Simulation summary

orthorhombic WF6 (No. 62) was studied in r2SCAN+rVV10, where its electron DOS mass m_de equals 16 m0, its effective density of states for electrons at T = 300 K equals 1.6e+21 per cm³, its spacing of the two lowest CBs equals 0.00 eV, its hole eff. mass equals 13 m0, its hole density-of-states effective mass equals 13 m0 and its N_V (300 K) equals 1.2e+21 per cm³.
Within r²SCAN, monoclinic MgH4C4O6 (No. 15) is found to have an electron DOS mass m_de of 8.0 m0, an effective density of states for electrons at T = 300 K of 5.7e+20 per cm³, a spacing of the two lowest CBs of 0.06 eV, a hole eff. mass of 6.9 m0, a hole density-of-states effective mass of 11 m0 and a N_V (300 K) of 8.6e+20 per cm³.